First-principles data

compound  space group  system  theory  result
NaSmS₂  R3̄m  -  DFT (r2SCAN)  splitting of the top two valence bands 0.00 eV
IrGe₄(101̄1) grown on ZrN(100)  -  -  r2SCAN+rVV10  work of separation W_sep 1.93 J/m²; shortest distance across the interface 2.51 Å; Φ(IrGe₄) − Φ(ZrN) 2.53 eV
ZnRh₂SnO₆  Cm  -  r2SCAN+rVV10  formation enthalpy -1.37 eV/atom
Sc2Ta2N  R-3m  -  DFT (r2SCAN)  calculated density 9.39 g/cm3; decomposition energy (negative if stable) 266 meV per atom; E_coh per atom 6.37 eV/atom; density of states at the Fermi level 0.92 per eV per atom
YAuO3  P21/m  -  DFT (r2SCAN)  bulk modulus of elasticity 102 GPa
CuSnSbSe₃  P2₁/m  neutral antisite Sb on the Se sublattice (next to 3 Cu), vs. pure elements, 24 atoms/cell  DFT (LDA)  defect formation enthalpy ΔHf 1.12 eV
BiMg₂VO₆  Cmcm  -  DFT (r2SCAN)  effective mass of holes in the c direction 1.1 mₑ; hole effective mass along b 7.0 mₑ; mh* (∥ a) 26 mₑ
Ca₂BiSbO₆  P2₁/m  -  r2SCAN shifted to the HSE06 gap  index of refraction for b-polarized light (589 nm) 2.18; principal refractive index at 589 nm (axis inclined 39° to c) 2.26; index of refraction at 589 nm along a principal axis tilted 40° from a 2.27
La₄SnBiSe₂  P2/m  -  r2SCAN+rVV10  maximum ρλ over the transport axes 33.3 ×10⁻¹⁶ Ω m²
Zr₆GaTe  I4/mmm  -  DFT (r2SCAN)  bulk modulus K 104 GPa
Mg8CuZn2  C2/m  -  DFT (r2SCAN)  Mg–Cu nearest-neighbor distance 2.67 Å; Mg–Zn nearest-neighbor distance 2.75 Å
KNa₄BiO₅  C2/m  -  DFT (r2SCAN)  hole effective mass at 3 degrees from the crystallographic c direction 1.9 mₑ; hole eff. mass (3° from bc-plane normal) 8.4 mₑ; hole effective mass along b 40 mₑ